r2SCAN+rVV10 run on tetragonal LiAgBeSiTe4 [No. 82] finished: G = 18 GPa, elastic modulus (E) = 47 GPa